DFT results

| crystal | symmetry | method | remark | result |
|---|---|---|---|---|
| rhombohedral Pd₃SnSe₅ | R3 | hybrid DFT (HSE06) | - | volume of the unit cell (hexagonal axes) 546.2 Å³; number of formula units Z 3 |
| rhombohedral RbNaF₂ | R3̄m | DFT (PBEsol) | - | volume of the unit cell (hexagonal axes) 202.5 Å³; number of formula units Z 3 |
| zinc-blende AlP | F-43m | PBE+D3 | - | volume of the unit cell (Z = 4) 164.2 Å³; volume per atom 20.53 Å³ |
| monoclinic HfZr₅N₄ | Pm | DFT (PBE) | - | volume of the unit cell 145.2 Å³; number of atoms in the cell 10 |
| CsNaAg2Te2 | C2/m | r2SCAN+rVV10 | - | volume of the unit cell (24 atoms) 751.0 Å³ |
| hexagonal ZrCuAl | P6̄m2 | r2SCAN+SOC | - | volume of the unit cell (6 atoms) 101.1 Å³ |
| rhombohedral Mo₂CrN₃ | R32 | DFT (PBEsol) | - | volume of the unit cell (hexagonal axes, Z = 6) 331.7 Å³ |
| tetragonal YScAs | P4/nmm | optB88-vdW | - | volume of the unit cell 133.7 Å³; number of formula units Z 2; volume per atom 22.28 Å³ |
| triclinic Cu₂MoO₆ | P1̄ | DFT (r2SCAN) | - | volume of the unit cell (Z = 8) 1027 Å³; volume per atom 14.26 Å³ |
| gallium arsenide | - | PET-OMAD-S (machine-learned potential) | - | volume of the unit cell (8 atoms) 181.7 Å³; volume per atom 22.72 Å³ |
| orthorhombic CuGaAl | Fmmm | DFT (PBE) | - | volume of the unit cell (24 atoms) 369.4 Å³ |
| monoclinic uranyl metavanadate | C2/m | r2SCAN+rVV10 | - | volume of the unit cell (22 atoms) 258.9 Å³; volume per atom 11.77 Å³ |
| Ag3In2AlO6 | C2/m | DFT (r2SCAN) | - | volume of the unit cell 321.4 Å³; number of atoms in the cell 24 |
| orthorhombic CdBe₂STe₂ | C222 | SOGGA | - | volume of the unit cell 244.8 Å³; number of formula units Z 2 |
| rhombohedral Sr₂NiZrO₆ | R3̄ | DFT (r2SCAN) | - | volume of the unit cell (hexagonal axes) 361.8 Å³; number of atoms in the cell 30 |
| monoclinic tantalum trichloride | C2/m | revPBE | it relaxed far from the starting structure | volume of the unit cell (Z = 4) 526.6 Å³ |
| fcc hafnium | - | DFT (PBEsol) | - | volume of the unit cell (4 atoms) 86.04 Å³ |
| hexagonal close-packed nickel | - | OFR2 | - | volume of the unit cell (2 atoms) 20.86 Å³; volume per atom 10.43 Å³ |
| rhombohedral HfMoCSi | R3m | PET-MAD-S 1.6 (machine-learned potential) | - | volume of the unit cell (hexagonal axes) 169.1 Å³; number of atoms in the cell 12 |
| orthorhombic OsTeSe | Pmn2₁ | DFT (PBEsol) | - | volume of the unit cell 123.0 Å³; number of formula units Z 2 |
| cubic ScNi₂ | Fd3̄m | rSCAN | - | volume of the unit cell (Z = 8) 320.6 Å³ |
| Sb3AlNAs3 | Cm | DFT-LDA | - | volume of the unit cell (16 atoms) 379.9 Å³ |
| orthorhombic BaAg₂Ga₆ | Immm | DFT (r2SCAN) | - | volume of the unit cell (Z = 2) 386.6 Å³; volume per atom 21.48 Å³ |
| BaCu3InS4 | Ama2 | DFT (r2SCAN) | - | volume of the unit cell (36 atoms) 759.6 Å³ |
| trigonal Cd₃MgCo₂O₆ | P31m | DFT (r2SCAN) | not the ground state | volume of the unit cell 167.1 Å³; number of atoms in the cell 12 |
| tetragonal Er₂Pd₂Pt₄B | P4/mmm | DFT (r2SCAN) | - | volume of the unit cell (9 atoms) 144.5 Å³; volume per atom 16.06 Å³ |
| RbAgSiBr6 | P312 | DFT (r2SCAN) | - | volume of the unit cell (9 atoms) 313.0 Å³ |
| rhombohedral Ca₂AgPt₃ | R3̄m | DFT (r2SCAN) | - | volume of the unit cell (hexagonal axes, 18 atoms) 346.5 Å³ |
| orthorhombic ScGaAl₃N₅ | Imm2 | DFT-LDA | - | volume of the unit cell 221.5 Å³; number of formula units Z 2 |
| monoclinic Pb₂HgO₂Cl₂ | C2/m | DFT (PBEsol) | - | volume of the unit cell (Z = 2) 302.1 Å³; volume per atom 21.58 Å³ |
| ZrTiO4 | Pmc21 | DFT (PBEsol) | - | volume of the unit cell (12 atoms) 221.0 Å³ |
| cubic Er₃Pd₂₀P₆ | Fm3̄m | DFT (r2SCAN) | - | volume of the unit cell 1795 Å³; number of formula units Z 4 |